Computed values

wurtzite magnesium telluride in P6$_{3}$mc, Te 3d level, reference: NiTe2, in space group 164 | r2SCAN | electron binding energy with the valence band edge E$_{v}$ taken as zero: 571.53 eV | core-level shift: -1.09 eV | initial-state component of the XPS chemical shift: -2.56 eV | final-state contribution to the core-level shift: 1.46 eV
orthorhombic AgCu$_{2}$AsS$_{4}$ in Pmn2$_{1}$ | r2SCAN | E$_{f}$: -0.3 eV/atom
Ba2Mg2Sb3 in C2/m | HSE06 + spin-orbit coupling | intrinsic Seebeck coefficient at 600 K: 19 uV/K | intrinsic Seebeck coefficient at 900 K: 37 uV/K
trigonal AuGeSb in P3m1 | HSE06 | electronic density of states near the Fermi level (within about 0.2 eV): 0.377 states/eV per atom | avg. Fermi velocity v$_{F}$: 12.78 10⁵ m/s
La3CoAlS7 in P63 | r2SCAN | energy offset ΔE to the next same-spin valence band: 0.00 eV
triclinic Ba$_{4}$ZrN$_{4}$ in P$\bar{1}$, hole carriers | r2SCAN + spin-orbit coupling (remark: The undoped crystal's own electrons and holes change the coefficient by 10 μV/K or more up to 10¹⁸ per cm³ at 900 K, and the second set's often at heavier doping and lower temperature too. Those values hang on the gap, and on giving electrons and holes the same relaxation time. r2SCAN usually makes a gap too narrow) | highest power factor normalised by the relaxation time at 300 K: 5.8 ×10¹⁰ W/(m K² s) | highest power factor normalised by the relaxation time at 600 K: 12 ×10¹⁰ W/(m K² s) | highest power factor normalised by the relaxation time at 900 K: 13 ×10¹⁰ W/(m K² s)
orthorhombic LaNiCu$_{2}$Zn in Imm2 | r2SCAN | intraband plasma frequency: 5.00 eV | square root of the mean-square Fermi velocity: 5.74 ×10⁵ m/s | figure of merit ρ$_{0λ}$: 11.9 ×10⁻¹⁶ Ω m² | ω$_{p}$,min: 3.93 eV | ω$_{p}$,max: 5.47 eV | ρ × λ (best axis): 10.2 ×10⁻¹⁶ Ω m²
orthorhombic Ti$_{2}$GeSi$_{2}$ in Immm, lattice parameters set to Ti$_{2}$PtSi$_{2}$ values | r2SCAN | electronic density of states near the Fermi level (within about 0.2 eV): 0.657 states/eV per atom | intraband plasma frequency ω$_{p}$ (isotropic average): 4.864 eV | directionally averaged resistivity–mean free path product: 10.13 10⁻¹⁶ Ω m²
TlCuMnSe2 in I-4m2, neutral Se vacancy, 25-atom cell | r2SCAN+rVV10 (remark: not the ground state) | net magnetic moment of the simulation cell (spin only): 25 μ_B | largest atomic spin magnetic moment: 4.455 μ_B
La5Al in Cmmm | PBEsol | lowest optical phonon frequency at Γ (imaginary shown as negative): 36.04 1/cm
monoclinic Cd$_{2}$ZnAsI$_{3}$ in Pm | r2SCAN+rVV10 shifted to the HSE06 gap | a-axis refractive index at 589 nm: 2.51 | refractive index at 589 nm for light polarized along c: 2.55 | index of refraction along b at a wavelength of 589 nm: 2.62
tetragonal Ag$_{3}$BeF$_{5}$ in I4/mcm | r2SCAN | V/N: 12 Å³/atom
Pn-3m SiC2N4(110) on P63/mmc TlInS2(0001) | r2SCAN+rVV10 with HSE06 band edges | ΔE$_{v}$ (SiC$_{2}$N$_{4}$ relative to TlInS$_{2}$): -2.16 eV | ΔE$_{c}$ (SiC$_{2}$N$_{4}$ relative to TlInS$_{2}$): 2.62 eV
orthorhombic Co$_{6}$CuAg in Pmm2, at 7.5 GPa | PBEsol | V/N: 11 Å³/atom
monoclinic C$_{6}$H$_{14}$N$_{8}$O$_{10}$S in C2/c | r2SCAN+rVV10 | principal EFG component V$_{zz}$ at the S site: -1.47 ×10²¹ V/m² | η$_{Q}$(S): 0.70 | magnitude of the S quadrupole coupling constant: 2.47 MHz | highest-frequency S NQR line: 1.33 MHz
orthorhombic HfVP(001) in Pnma | r2SCAN | surface energy σ: 2.5 J/m2
CuNOF4 in P21/m | HSE06 | theoretical band-gap energy: 3.5 eV
4Ha-tantalum(IV) selenide, two-dimensional crystal, 3-layer slab | r2SCAN+rVV10 | cleaving energy: 0.4 J/m2
triclinic V$_{5}$Mo$_{2}$Cr$_{2}$ in P$\bar{1}$ | r2SCAN | crystallographic density D$_{x}$: 7.53 g/cm3
ZrNbNi in P21/m | r2SCAN | reflectance at 450 nm: 56 % | reflectance at 550 nm: 60 % | reflectance at 633 nm: 63 % | reflectance at 650 nm: 63 %
monoclinic Ca$_{2}$TiO(PO$_{4}$)$_{2}$ in Cc | r2SCAN (remark: signs depend on the cell's orientation) | electronic EO coefficient r$_{33}$^el: -2.28 pm/V | electronic EO coefficient r$_{13}$^el: -0.96 pm/V | electronic EO coefficient r$_{53}$^el: -0.91 pm/V | electronic EO coefficient r$_{11}$^el: -1.40 pm/V | electronic EO coefficient r$_{31}$^el: -0.95 pm/V | electronic EO coefficient r$_{51}$^el: -0.93 pm/V
monoclinic La$_{2}$Cr$_{2}$Si$_{2}$N in C2/m | r2SCAN | volume dependence of the magnetic moment, ∂ln m/∂ln V: 1.07 | bulk modulus −V(∂P/∂V): 95.1 GPa
BaCu$_{4}$S$_{3}$ (010) covered by Ca$_{2}$Si (011) | r2SCAN+rVV10 with HSE06 band edges | ΔE$_{v}$ (Ca$_{2}$Si relative to BaCu$_{4}$S$_{3}$): 0.67 eV | ΔE$_{c}$ (Ca$_{2}$Si relative to BaCu$_{4}$S$_{3}$): 0.48 eV
rhombohedral Hg$_{5}$Se$_{4}$S in R3m | r2SCAN + spin-orbit coupling (remark: The undoped crystal's own electrons and holes change the coefficient by 10 μV/K or more up to 10¹⁹ per cm³ at 300 K, up to 10²⁰ at 600 K and up to 10²⁰ at 900 K, and the second set's often at heavier doping and lower temperature too. Those values, of which some even have their sign reversed, hang on the overlap, and on giving electrons and holes the same relaxation time. r2SCAN can close a real gap) | intrinsic Seebeck coefficient at 300 K: -68 uV/K | intrinsic Seebeck coefficient at 600 K: -67 uV/K | intrinsic Seebeck coefficient at 900 K: -60 uV/K